With DFT-r2SCAN, we obtain for the Ti2Co(110) surface [Fd-3m] (Ti3Co2 termination above Ti2Co and, on the other side, Ti2Co termination above Ti) a mean surface energy of 2.26 J/m² and a mean tensile surface stress averaged over directions of 1.9 N/m.
With DFT-r2SCAN, we obtain for ordered CuGa0.5Al0.5SeS [C2] (remark: signs depend on the cell's orientation) an electrons' part of the Pockels coefficient (r43) of 0.97 pm/V, an electrons' part of the Pockels coefficient (r32) of 0.97 pm/V, an electrons' part of the Pockels coefficient (r61) of -0.55 pm/V, an electrons' part of the Pockels coefficient (r12) of -0.55 pm/V, an electrons' part of the Pockels coefficient (r22) of 0.42 pm/V and an electrons' part of the Pockels coefficient (r41) of 0.34 pm/V.
With DFT-r2SCAN, we obtain for Ti2Co3Pt3 [R-3m] (remark: doubtful) an elastic constant C13 of 100.7 GPa, an elastic constant C33 of 407.4 GPa, an elastic constant C44 of 101.4 GPa, a largest spin moment on one atom of 1.465 μB, a Poisson's ratio (Hill average) of 0.268 and a longitudinal speed of sound in a polycrystal of 5.332 km/s.
Calculations on the point defect H_i in ordered In0.2Ga0.7Al0.1As [P1] with the study of a defect in DD-RSH-CAM (with r2SCAN+rVV10's lattice and size correction) yield a defect's donor level by DD-RSH-CAM, below the conduction-band bottom of 0.70 eV, a defect's acceptor level by DD-RSH-CAM, above the valence-band top of 0.80 eV, a defect's deepest level by DD-RSH-CAM, from the nearer band edge of 0.70 eV and a formation energy of interstitial H⁺ at the valence-band top, from H2 gas, by DD-RSH-CAM of 1.33 eV.
With DFT-r2SCAN, we obtain for Sc5CCl8 [C2/m] a formation energy of -2.12 eV/atom.
With DFT-PBEsol, we obtain for Hf2MnPt9 [P4/mmm] (ferromagnetic order) a formation energy of -0.84 eV/atom.
Calculations on Li4PdP2S8 [P-1] with r2SCAN shifted to the HSE06 gap yield a refractive index at long wavelengths of 2.19, an electronic permittivity of 4.78, a refractive index at 589 nm of 2.29, a birefringence at long wavelengths of 0.228, a birefringence at 589 nm of 0.290 and a Abbe number of 14.
Calculations on HfTiSnO6 [P42nm] with DFT-r2SCAN yield a vibrational free energy (50 K) of 69 meV/atom, a vibrational free energy (100 K) of 67 meV/atom, a vibrational free energy (200 K) of 59 meV/atom, a vibrational free energy (298 K) of 44 meV/atom, a vibrational free energy (600 K) of -38 meV/atom and a vibrational free energy (1000 K) of -203 meV/atom.
With DFT-r2SCAN, we obtain for Zr6RhSb2 [P-62m] a resistivity times mean free path along worst axis of 41.3 ×10⁻¹⁶ Ω m².
With DFT (LDA), we obtain for Pt3Mg [I4/mmm] a density of states within about 0.2 eV of the Fermi level of 1.114 states/eV per atom and a mean Fermi velocity of 2.506 10⁵ m/s.
With r2SCAN+rVV10, we obtain for Ba3Ta2Se8 [P2] an energy above hull of 0.0 meV/atom, a cohesive energy of 5.07 eV/atom, a density of 6.36 g/cm³ and a formation energy with spin-orbit coupling of -1.607 eV/atom.
With r2SCAN+D3(BJ), we obtain for ordered AuAlSe1.5S0.5 [Pm] a lowest optical phonon at the zone centre (negative if imaginary) of 44.58 cm⁻¹.